PbMg4Fe3P16O48 (P-1); r²SCAN+U; cell volume V (72 atoms) 898.6 Å³
Cu2O3 (copper sesquioxide) (Fdd2); CHGNet 0.3.0 (machine-learned potential); volume of the conventional unit cell (Z = 8) 415.9 Å³
P2O5 (phosphoric anhydride) (P63/mmc); rev-vdW-DF2; volume of the unit cell (Z = 2) 202.2 Å³; volume per atom 14.44 Å³
TaNbO5 (P2/m); r²SCAN; unit cell volume 241.3 Å³; number of atoms in the cell 14
RhCu2Sn (C2/m); HISS; volume of the conventional unit cell (Z = 2) 114.5 Å³
Tl3AsPo3 (R3m); r²SCAN+rVV10; cell volume V (hexagonal axes, Z = 3) 732.3 Å³; volume per atom 34.87 Å³
Si5GeC6 (P31m); GFN1-xTB (tight binding); volume of the unit cell 137.6 Å³; number of atoms in the cell 12
Rh5Pd (P4/mmm); PBEsol; cell volume V 82.08 Å³; number of atoms in the cell 6
beta-selenious anhydride (Pmc21); r²SCAN+D3(BJ); unit cell volume 169.9 Å³; number of formula units Z 4
Ti6AlSn (P-6m2); r²SCAN+rVV10; unit cell volume 136.9 Å³; number of atoms in the cell 8
Sb2S3 (diantimony trisulfide) (Pnma); r²SCAN+D3(BJ); conventional cell volume 491.9 Å³; number of atoms in the cell 20
CsKSBr3I3 (R3m); LDA; cell volume (hexagonal axes, 27 atoms) 901.6 Å³; volume per atom 33.39 Å³